* Ag3Sn with Zn substituted for 4 of the 18 Ag atoms: r²SCAN ΔV/V on formation from the elements -4.12 %, heat of formation 0.0265 eV/atom, decomposition energy (compound minus competing phases) 0.045 eV/atom
* NiIn in which Au and Zn respectively replace 6 of 12 Ni and 5 of 12 In atoms: r²SCAN (remark: it fails the test of stability) ΔV/V on formation from the elements 2.69 %, heat of formation -0.187 eV/atom, decomposition energy (compound minus competing phases) 0.063 eV/atom
* Cu6Sn5 in which Pt and Pb respectively replace 2 of 12 Cu and 2 of 10 Sn atoms: r²SCAN ΔV/V on formation from the elements -5.56 %, heat of formation -0.121 eV/atom, decomposition energy (compound minus competing phases) 0.039 eV/atom
* Ni3Sn4 with Cu substituted for 3 of the 9 Ni atoms: r²SCAN ΔV/V on formation from the elements -10.6 %, heat of formation -0.172 eV/atom, decomposition energy (compound minus competing phases) 0.0058 eV/atom
* NiIn with Cu on 6 of 12 Ni sites and Sn on 6 of 12 In sites: r²SCAN ΔV/V on formation from the elements -6.46 %, heat of formation -0.151 eV/atom, decomposition energy (compound minus competing phases) 0.0069 eV/atom
* compound PtAl2: r²SCAN ΔV/V on formation from the elements 9.19 %, heat of formation -279.6 kJ/mol, decomposition energy (compound minus competing phases) -8.7 kJ/mol
* Ag9In4 in which Pt and Zn respectively replace 7 of 36 Ag and 3 of 16 In atoms: r²SCAN (remark: it fails the test of stability) ΔV/V on formation from the elements -4.86 %, heat of formation -0.165 eV/atom, decomposition energy (compound minus competing phases) 0.080 eV/atom
* Au4Al: r²SCAN ΔV/V on formation from the elements -1.32 %, heat of formation -102.5 kJ/mol, decomposition energy (compound minus competing phases) -6.0 kJ/mol
* Ni3Ga4 with Sn substituted for 13 of the 32 Ga atoms: r²SCAN (remark: it fails the test of stability) ΔV/V on formation from the elements -14.8 %, heat of formation -0.225 eV/atom, decomposition energy (compound minus competing phases) 0.12 eV/atom
* Ni3In in which Zn and Sb respectively replace 7 of 18 Ni and 3 of 6 In atoms: r²SCAN (remark: it fails the test of stability) ΔV/V on formation from the elements -14.5 %, heat of formation -0.105 eV/atom, decomposition energy (compound minus competing phases) 0.15 eV/atom
* AuSn2 with Sb substituted for 8 of the 16 Sn atoms: r²SCAN (remark: it fails the test of stability) ΔV/V on formation from the elements -1.18 %, heat of formation -0.1549 eV/atom, decomposition energy (compound minus competing phases) -0.0264 eV/atom
* PdSn3 with Bi substituted for 10 of the 24 Sn atoms: r²SCAN (remark: it fails the test of stability) ΔV/V on formation from the elements -9.65 %, heat of formation -0.219 eV/atom, decomposition energy (compound minus competing phases) 0.089 eV/atom
* Ni3Sn4 in which Co and In respectively replace 3 of 9 Ni and 5 of 12 Sn atoms: r²SCAN ΔV/V on formation from the elements -10.4 %, heat of formation -0.140 eV/atom, decomposition energy (compound minus competing phases) 0.029 eV/atom
* Co2Al9 with Sn on 9 of 18 Al sites: r²SCAN (remark: it fails the test of stability) ΔV/V on formation from the elements -6.96 %, heat of formation -0.0420 eV/atom, decomposition energy (compound minus competing phases) 0.2120 eV/atom
* CuBi in which Fe and Zn respectively replace 6 of 12 Cu and 1 of 12 Bi atoms: r²SCAN (remark: it fails the test of stability) ΔV/V on formation from the elements -3.30 %, heat of formation 0.175 eV/atom, decomposition energy (compound minus competing phases) 0.19 eV/atom
* Pt2In3: r²SCAN ΔV/V on formation from the elements -8.05 %, heat of formation -289.5 kJ/mol, decomposition energy (compound minus competing phases) 0.70 kJ/mol, Young modulus 126 GPa, incompressibility 128 GPa, isotropic shear modulus G 47 GPa